Calculated properties

We ran r²SCAN with HSE06 band edges on a Si dopant on a Ga site in defect chalcopyrite ZnGa2S4 (site 2c at 0 0.5 0.25) (remark: further charges may be stable) and found that its unpaired-electron count n_unp at a net charge of +1 is 0.00 and its unpaired-electron count n_unp at a net charge of 0 is 1. We ran r²SCAN with HSE06 band edges on a C dopant on a N site in Mg2GaPN4 in Pmn21, orthorhombic (site 4b at 0.22 0.81 0.09) and found that its unpaired-electron count n_unp at a net charge of 0 is 1 and its unpaired-electron count n_unp at a net charge of -1 is 0.00. We ran r²SCAN with HSE06 band edges on a Ce dopant on a Si site in zinc-blende GeSi and found that its unpaired-electron count n_unp at a net charge of +1 is 1, its unpaired-electron count n_unp at a net charge of 0 is 2 and its unpaired-electron count n_unp at a net charge of -1 is 1. We ran r²SCAN with HSE06 band edges on interstitial La in La3YO6 in R-3 (remark: further charges may be stable) and found that its unpaired-electron count n_unp at a net charge of +3 is 0.00 and its unpaired-electron count n_unp at a net charge of +2 is 1.